DFT results

CdSn4S5 [I4/mmm] was studied in PET-MAD-S 1.6 (machine-learned potential), where its unit cell volume (20 atoms) equals 495.1 Å³.
rock-salt GeC was studied in GFN1-xTB (tight binding), where its unit cell volume equals 84.94 Å³ and its number of formula units Z equals 4.
Within MACE-MPA-0 (machine-learned potential), Ag2CdZrO4 [I-4] is found to have a unit cell volume (16 atoms) of 276.8 Å³ and a volume per atom of 17.30 Å³.
AlCu₂Pt [#123] was studied in r2SCAN meta-GGA, where its unit cell volume equals 51.94 Å³ and its number of formula units Z equals 1.